Simulation summary

Within DFT (r2SCAN), Ba3Au8 in Immm is found to have a mass density of 11.21 g/cc, a ΔE vs. competing phases of 24 meV atom⁻¹, a cohesive energy of 3.72 eV per atom and a total DOS at the Fermi energy of 0.27 per eV per atom. Within r²SCAN+rVV10, Zr3TlS in Cmcm is found to have a cell volume per atom of 21 Å³/atom. Within DFT (r2SCAN), Sc3Ru3Ge2B in P-62m is found to have a free-carrier plasma energy without interband screening of 3.22 eV, a lowest unscreened intraband plasma energy over electric-field directions of 2.20 eV, a solar absorptivity of the opaque material of 47 %, a fraction of daylight transmitted by a 10-nm-thick film of 25 % and a mean ε2 over 800–2500 nm (interband only, no Drude term) of 17. Interstitial H in CsNbB2O6 in Pmn21 (in the growth that favours it most) was studied in r²SCAN with HSE06 band edges, where its formation energy (E_F = E_g/2) equals -0.12 eV. YNi2GeSi in I4mm was studied in DFT (r2SCAN), where its Y 4d PDOS per atom integrated over occupied states equals 2.2, its DOS-weighted average of E − E_F over occupied Y 4d states equals -2.84 eV, its Ni 3d PDOS per atom integrated over occupied states equals 8.9, its DOS-weighted average of E − E_F over occupied Ni 3d states equals -2.22 eV, its Ge 4s PDOS per atom integrated over occupied states equals 1.4 and its DOS-weighted average of E − E_F over occupied Ge 4s states equals -9.44 eV. Y5CuS4 in C2/m was studied in hybrid DFT (HSE06), where its E_f equals -1.8 eV per atom. Within DFT (r2SCAN), BaAg6Ge2 in P4/mmm is found to have a N(E_F) of 0.30 per eV per atom. Within DFT (PBEsol), Fe3Al2Si3 in P-1 (remark: doubtful: the gap is so narrow that the bands may be inverted) is found to have an average electron effective mass of 0.84 m₀.